Simulation summary

| crystal | space group | functional | orbital moments (spins along c, Co) [μB] | orbital moments (spins along c, Ni) [μB] | orbital moments (spins along a, Co) [μB] | orbital moments (spins along a, Ni) [μB] |
|---|---|---|---|---|---|---|
| CoNi2Pd | P4/mmm | r²SCAN with spin–orbit coupling | 0.082 | 0.050 | 0.078 | 0.056 |